DFT results

We ran Meep, on r2SCAN+rVV10 with the gap of G₀W₀@r2SCAN on antifluorite Mg2Si (gap: G0W0, wavelength: 365, period: 100, width: 30, height: 150) and found that its wire-grid extinction ratio at 365 nm is 47.5 dB and its wire-grid transmittance at 365 nm is 62 %.
We ran Meep, on r2SCAN on trigonal Hf3TaAl2C2 in P3m1, trigonal and found that its wire-grid extinction ratio at 365 nm is 30.9 dB and its wire-grid transmittance at 365 nm is 65 %.
We ran Meep, on r2SCAN on Ca3Mg2Al4Si4P2 in C2/m and found that its wire-grid extinction ratio at 365 nm is 48.5 dB and its wire-grid transmittance at 365 nm is 60 %.
When hexagonal Tm6CoBi2 in P-62m, hexagonal (gap: HSE06, wavelength: 365, period: 100, width: 30, height: 150) is calculated with Meep, on PBEsol, the wire-grid extinction ratio at 365 nm is 29.8 dB and the wire-grid transmittance at 365 nm is 65 %.